Within r2SCAN meta-GGA, MoLuO4Br (P-1, no. 2) is found to have a static permittivity of 10.

Within r2SCAN meta-GGA, diindium trioxide (In2O3) (P-421c, no. 114) is found to have a static permittivity of 10.

LiN3 (C2/m) was studied in r2SCAN meta-GGA, where its static permittivity equals 9.

Fe2Pr2O3S2 (I4/mmm, no. 139) was studied in r²SCAN and HSE06, where its static permittivity equals 24.